CaYCuS₃ (Cmcm) was studied in r²SCAN, where its effective mass of electrons equals 0.75 m_e.

In₂AlN₃ (Cmc2₁) was studied in r²SCAN, where its highest electromechanical coupling k² in the thickness-shear mode equals 7.0 %, its maximum clamped-film piezoelectric constant e_31,f equals 1.08 C m⁻² and its max. energy harvesting FoM equals 10.2 GPa.

CuAuZn₆ (P1̄) was studied in r²SCAN, where its R at λ = 450 nm equals 67 %, its R at λ = 550 nm equals 64 %, its R at λ = 633 nm equals 65 % and its R at λ = 650 nm equals 66 %.

BaIrF₆ (R3̄m) ((112̄0)-plane biaxial strain: +1.5%, cell clamped out of plane) was studied in GGA-PBEsol (remark: without LO-TO splitting), where its top zone-centre optical mode equals 602 cm⁻¹.

Within LDA, Ta₄ZnGeC₂ (P6̄m2) is found to have a formation enthalpy of -0.5 eV atom⁻¹.

Within MS2, Cu₂ScAlO₄ (R3̄m) (m/n superlattice, m = 1, n = 1) is found to have an effective mass of electrons of 0.62 m_e.

NbPd₂ (C2/m) was studied in GGA-PBEsol, where its volume equals 15 A^3/atom.

Within r2SCAN with HSE06 band edges, a boron-on-phosphorus antisite defect (BP) in Na₃BP₂ (P2₁/c) (4e (0.45, 0.06, 0.73)) is found to have a number of unpaired electrons per defect of charge +1 of 1, a number of unpaired electrons per defect of charge 0 of 2, a number of unpaired electrons per defect of charge -1 of 1 and a number of unpaired electrons per defect of charge -2 of 0.00.